{"formula": "V4O3F9", "sg": "C2", "xc": "r2SCAN+U and HSE06", "remark": "has imaginary modes", "electronic permittivity": 3.82, "refractive index": 1.95, "birefringence": 0.479, "reflectance below the gap": 0.104, "electronic polarisability [Å³ per formula unit]": 23.0, "highest polar longitudinal frequency [cm-1]": 881}
{"formula": "LuScO3", "sg": "Pnma", "xc": "r2SCAN", "electronic permittivity": 4.39, "ionic permittivity": 24.7, "refractive index": 2.09, "birefringence": 0.054, "reflectance below the gap": 0.125, "electronic polarisability [Å³ per formula unit]": 7.53}
{"formula": "MgAl2Si6O16", "sg": "P1", "xc": "HSE06", "electronic permittivity": 2.24, "refractive index": 1.50, "birefringence": 0.011, "reflectance below the gap": 0.040, "electronic polarisability [Å³ per formula unit]": 24.0}
{"formula": "Mg3Si9B36C", "sg": "#160", "xc": "r2SCAN", "electronic permittivity": 9.01, "ionic permittivity": 11.3, "refractive index": 3.00, "birefringence": 0.083, "reflectance below the gap": 0.250, "electronic polarisability [Å³ per formula unit]": 83.5}